First-principles data

Compound; Symmetry; System; Functional; Remark; net magnetic moment μ [Bohr magnetons per atom]; measured
CFe2; No. 140; at the lattice parameters of Fe2B; WC; -; 1.29; unstrained CFe2 (ε): saturation moment per atom = 1.15 μB
Ba24Bi15NO64; No. 160; -; r2SCAN meta-GGA; -; 0.00; -
Mg2O4Ta; No. 156; -; r2SCAN meta-GGA; -; 0.00; -
L12 IrMn3; No. 221; -; BLYP; -; 0.40; -
AsMn3Pd; No. 115; -; r2SCAN meta-GGA; -; 0.00; -
Al4LaNaSi4; No. 10; -; r2SCAN meta-GGA; -; 0.00; -
CdLa2MnO6; No. 148; -; DD-RSH-CAM; -; 0.30; -
MnZn2; No. 139; -; r2SCAN meta-GGA; the magnetic order is undecided; 1.26; -
double perovskite MgO6OsSr2; -; -; r2SCAN meta-GGA; -; 0.20; -
Cd2Sc3Te8Y; No. 166; -; r²SCAN+rVV10; -; 0.00; -
BaCuGaP2; No. 74; -; HSE06 hybrid DFT; -; 0.00; -
B6Ba7O18Rh; No. 148; -; r2SCAN meta-GGA; -; 0.03; -
CdNpO8Pa2; No. 119; -; r2SCAN meta-GGA; -; 0.00; -
CrGeTe6; C2/m; -; r²SCAN+rVV10; -; 0.34; -
Ti6Be2BC6; R-3m; -; GGA-PBEsol; -; 0.00; -
Mg3Mn2Te5; No. 44; -; r2SCAN meta-GGA; -; 0.00; -
CoPrSi; No. 129; -; r2SCAN meta-GGA; 4f moments left out; 0.00; -
Sb2Sn2Zn; No. 141; -; r²SCAN+rVV10; -; 0.00; -
Eu2ZnGe2OS6; P-421m; -; HSEsol; -; 1.17; -
CaFN; No. 10; -; r2SCAN meta-GGA; -; 0.00; -
AuBiPd2; No. 51; -; r²SCAN+rVV10; -; 0.00; -
Co2Nd5O12; No. 12; -; r2SCAN meta-GGA; "4f moments left out; the magnetic order is undecided"; 0.16; -
Mn4Ni5; No. 87; -; GGA-PBEsol; -; 0.17; -
BaNb5O13; No. 57; -; r2SCAN meta-GGA; -; 0.05; -